First-principles data

* MgAl2Se4 (space group I-4): PET-MAD-S 1.6 (machine-learned potential) volume of the conventional unit cell 356.7 Å³, number of atoms in the cell 14, volume per atom 25.48 Å³
* ZrTa4C5 (space group R-3m): DFT-r2SCAN volume of the conventional unit cell (hexagonal axes, 30 atoms) 343.5 Å³
* AlGa4Sb3As2 (space group R3m): DFT-PBEsol volume of the conventional unit cell (hexagonal axes) 791.5 Å³, number of formula units Z 3
* Sc15TaW16N48 (space group P1): DFT-r2SCAN volume of the conventional unit cell (Z = 1) 924.8 Å³
* ZrPd2Cu (space group Pmmn): DFT-r2SCAN volume of the conventional unit cell (8 atoms) 124.3 Å³
* Ag3CuIn (space group Pnma): PET-OMAD-S (machine-learned potential) volume of the conventional unit cell 330.0 Å³, number of atoms in the cell 20
* Ba2MgAl (space group Cmcm): DFT-r2SCAN volume of the conventional unit cell (16 atoms) 591.0 Å³
* Cu4Fe2SiGeS8 (space group Pm): HISS volume of the conventional unit cell (16 atoms) 298.6 Å³
* Ba3Au4Bi4 (space group Immm): r2SCAN+rVV10 volume of the conventional unit cell (22 atoms) 685.3 Å³
* TiGeO4 (space group I-4m2): DFT-HSE06 volume of the conventional unit cell (Z = 2) 130.8 Å³
* Rb5BiCrO3 (space group P21/m): DFT-r2SCAN volume of the conventional unit cell 675.2 Å³, number of formula units Z 2
* NaLiNbS2 (space group P3m1): vdW-DF-cx volume of the conventional unit cell 97.85 Å³, number of formula units Z 1
* Hf2PbC MAX phase: SOGGA volume of the conventional unit cell 139.1 Å³, number of atoms in the cell 8
* Zr4C3O (space group Pm-3m): TM volume of the conventional unit cell 101.2 Å³, number of atoms in the cell 8
* Cs2Sc2UTe6 (space group C2/m): r2SCAN+rVV10 volume of the conventional unit cell (22 atoms) 864.2 Å³
* Cu6CoO8Cl (space group Fm-3m): r2SCAN+U volume of the conventional unit cell (64 atoms) 725.1 Å³
* NiAuPb4 (space group I422): DFT-PBE volume of the conventional unit cell 295.9 Å³, number of atoms in the cell 12
* Ca2AcRuO6 (space group Pc): DFT-r2SCAN volume of the conventional unit cell (Z = 2) 271.6 Å³, volume per atom 13.58 Å³
* LaY2Ni9 (space group R-3m): MACE-MPA-0 (machine-learned potential) volume of the conventional unit cell (hexagonal axes) 534.3 Å³, number of formula units Z 3
* La2Ni8SiGe (space group Immm): BEEF-vdW volume of the conventional unit cell (24 atoms) 358.5 Å³
* LiScO2 (space group I41/amd): DFT-PBEsol volume of the conventional unit cell (16 atoms) 159.5 Å³
* In2Ga2P3Sb (space group Cmm2): DFT-PBE volume of the conventional unit cell 416.8 Å³, number of formula units Z 2, volume per atom 26.05 Å³
* BiSbIn6S12 (space group Pm): PET-OMAD-S (machine-learned potential) volume of the conventional unit cell 456.4 Å³, number of formula units Z 1
* ScTi4CoPd14 (space group P4/mmm): DFT-PBEsol volume of the conventional unit cell 288.6 Å³, number of formula units Z 1